Simulation summary

Within DFT (r2SCAN), Eu2ZnO2Cl4 in P-4m2 is found to have a volume of 21 Å³/atom.
HfTi2Ni9 in C2/m (no spin) was studied in DFT (r2SCAN), where its volume equals 12 Å³/atom.